In2ZnMg3 in P4/mmm | r2SCAN meta-GGA | optical absorption per unit volume of a small spherical particle in water between 400 and 700 nm 6.0 μm²/μm³ | optical absorption per unit volume of a small spherical particle in water between 700 and 1350 nm 2.4 μm²/μm³
Ag2N4H12SO4 in P-42_1c | r2SCAN+rVV10 | B/G ratio 2.88 | vl 4.00 km/s | transverse speed of sound 1.95 km/s | average elastic wave velocity vm 2.19 km/s | Debye temperature 307 K | minimum lattice thermal conductivity κ_min 0.98 W/m·K
Ag3CuSi2Se6 in P1 | HSE06 hybrid DFT | theoretical Eg 1.6 eV
Pd4Ba3Ge4 in Immm | r2SCAN meta-GGA | reflectance trough wavelength 440 nm | reflectivity at the bottom of the spectral dip 30 %
Nb2NaRbO6 in Pm | MACE-MPA-0 (machine-learned potential) | E_form -2.5 eV atom⁻¹
BeZn2O3 in Imm2 | HSE06 hybrid DFT | ε∞ 3.51 | real part of the refractive index 1.87 | birefringence δ 0.023 | sub-bandgap reflectance 0.092 | electronic polarizability αe 6.46 Å³ per formula unit
AlIn4N5 in Imm2, uniaxial strain ∥ [010]: +2.4% | r2SCAN meta-GGA | cell parameter a 3.436 Å | lattice parameter b 17.72 Å | lattice parameter c 4.772 Å | density ρ 6.357 g cm⁻³ | nearest-neighbor distance averaged over all atoms 2.059 Å | distance from aluminum to the closest atom in its first coordination shell 1.903 Å
ZnTi6As2 in P-62m | r2SCAN meta-GGA | bare Drude plasma energy 2.64 eV | minimum principal-axis bare plasma energy ħω_p,min 1.77 eV | ħω of the lowest plasmon 18.19 eV | localized surface plasmon resonance quality factor −ε1/ε2 at 633 nm 0.03 | solar-weighted absorptance of an optically thick sample 45 % | fraction of daylight transmitted by a 10-nm-thick film 26 %
NpLiSb2O8 in Cmmm | r2SCAN+U | closest Sb–O contact distance 1.98 Å | closest Np–O contact distance 2.06 Å | closest Li–O contact distance 2.11 Å
Mo2LaSrO8 in I-4 | r2SCAN+U | Néel temperature 2.4 K | mean-field ordering temperature 5.7 K | Weiss temperature -4.0 K
BiBaK in Pnma, (111) surface plane | r2SCAN+rVV10 | E_surf 0.5 J/m2
YPSe in Pnma | r2SCAN meta-GGA | density of states at the Fermi level 0.007 per eV per atom
VHCl4 in C2/c | r2SCAN+U+rVV10 | hole effective mass at 19 degrees from the crystallographic c direction 2.1 mₑ | effective mass of holes at 19° to the bc-plane normal 3.1 mₑ
BiAsO3 in P21/c, at 300 K | r2SCAN+rVV10 | lattice thermal conductivity along the a axis 2.8 W/m·K | lattice thermal conductivity along the b axis 1.5 W/m·K | κph ∥ c 2.4 W/m·K
CoNi3Cu2Al6 in Amm2 | r2SCAN meta-GGA | near-Fermi-level density of states (DOS, window half-width ≈ 0.4 eV) 0.373 states/eV per atom
UPd2K2Se4 in C2/m | r2SCAN+rVV10 | E_form -1.1 eV atom⁻¹
amorphous SnO2-SiO2-ZnO (molar ratio 52:26:22) | r2SCAN+rVV10 (remark: a learned potential made the glass) | density ρ 5.208 g cm⁻³ | modulus of elasticity in tension 97.492 GPa | average cation coordination number 4.977 | average bond length 1.951 Å | formation energy relative to the pure elements -2.034 eV atom⁻¹
Mo2FeBi3O12 in C2/c, temperature: 600 | Boltzmann equation in r2SCAN+U | mean phonon Γ/ω at 600 K (r2SCAN+U BTE) 6.88 % | proportion of κ_lat due to intermode phonon tunnelling at 600 K (Boltzmann transport, r²SCAN+U) 54.71 %
Sr2Ca5Sn3N2 in Cmmm | r2SCAN meta-GGA | optical absorption per unit volume of a small spherical particle in water between 400 and 700 nm 12 μm²/μm³ | optical absorption per unit volume of a small spherical particle in water between 700 and 1350 nm 3.3 μm²/μm³
ScNi2BiO6 in R3 | r2SCAN+U and HSE06 | highest electromechanical coupling k² in the thickness-shear mode 1.3 % | largest effective transverse piezoelectric coefficient of a clamped film 0.61 C m⁻² | maximum piezoelectric energy-harvesting figure of merit (FOM) 3.2 GPa
CaF2-type UN2, (111) surface plane, slab thickness = 18.1 Å | HSE06 hybrid DFT | theoretical Eg 1.6 eV
Cs4TeHI in I4mm, neutral Te-on-I antisite, supercell of 35 atoms | DFT-LDA (remark: doubtful) | cell spin magnetic moment 0.000 μ_B | highest spin moment of any atom 0.000 μ_B
SiGe(110)/Bi2Te3(0001) junction | r2SCAN+rVV10 | work per unit area to separate the interface into two free surfaces 0.615 J/m2 | shortest interatomic distance across the interface 2.59 Å
Sn4Pt3PdLa2 in P-4m2 | r2SCAN meta-GGA | bare plasma frequency ωpl 4.24 eV | square root of the mean-square Fermi velocity 5.55 ×10⁵ m/s | product of electrical resistivity ρ and carrier mean free path λ 15.9 ×10⁻¹⁶ Ω m² | smallest principal plasma frequency 2.71 eV | largest principal plasma frequency 4.83 eV | ρ0λ along the best axis 12.6 ×10⁻¹⁶ Ω m²
NbNaO3 in I4/m | DD-r2SCANH with spin-orbit coupling | theoretical Eg 7.0 eV [lab value: NbNaO3 (Pbcm): band gap 3.48 eV]
Ti3HfN2 in C2/m | r2SCAN meta-GGA | bare Drude plasma energy 2.45 eV | minimum principal-axis bare plasma energy ħω_p,min 1.70 eV | ħω of the lowest plasmon 16.16 eV | solar-weighted absorptance of an optically thick sample 46 % | fraction of daylight transmitted by a 10-nm-thick film 24 % | width of the hyperbolic region 0.00 eV
Nb2Tl4S11 in P-1 | HSE06+D3 | cell parameter a 7.557 Å | lattice parameter b 8.748 Å | lattice parameter c 13.114 Å | α 73.48 ° | interaxial angle β 88.34 ° | lattice angle γ 86.14 °
NaCN2H in Pbcm | r2SCAN meta-GGA | rms displacement of N along the a axis at 298 K 0.147 Å | rms vibrational amplitude of N in the b direction at 298 K 0.113 Å | u_rms of N along c at 298 K 0.154 Å | rms displacement of H along the a axis at 298 K 0.178 Å | rms vibrational amplitude of H in the b direction at 298 K 0.180 Å | u_rms of H along c at 298 K 0.291 Å
AuSn4(001)/CsCuO(110) | r2SCAN+rVV10 with HSE06 band edges (remark: this method failed a lab check: a barrier's change between two metals on one substrate) | electron barrier height 1.51 eV | hole barrier height 0.677 eV
Na2TeO4 in P2_1/c | HSE06 hybrid DFT | theoretical Eg^dir 3.99 eV
Mo2TaS6 in Cmcm | r2SCAN with the coupling to phonons | r2SCAN Sommerfeld coefficient 11.34 mJ/(mol K²)
IrCoAl2 in P4/mmm, +1% biaxial strain in the (001) plane | MS1 | cell volume per atom 13 Å³ per atom